Calculated properties

When alpha-Mg is calculated with DFT-LDA, the ρ × λ parallel to the c axis is 8.651 10⁻¹⁶ Ω m².
We ran r2SCAN meta-GGA on Al3Os2 (space group I4/mmm, No. 139) and found that its ρ × λ parallel to the c axis is 39.27 10⁻¹⁶ Ω m².
We ran r2SCAN meta-GGA on Be (space group P6_3/mmc, No. 194) and found that its ρ × λ parallel to the c axis is 23.35 10⁻¹⁶ Ω m².
When B2CNi2Y (space group I4/mmm, No. 139) (biaxially strained by -3% in the (001) plane) is calculated with r2SCAN meta-GGA, the ρ × λ parallel to the c axis is 8.804 10⁻¹⁶ Ω m², the strain-induced change in total energy is 21.81 meV/atom and the average of the two in-plane principal stresses (tension taken as positive) is -12.16 GPa.
We ran GGA-PBEsol on CuAl2-type Ta2Ni (space group I4/mcm) and found that its ρ × λ parallel to the c axis is 8.304 10⁻¹⁶ Ω m².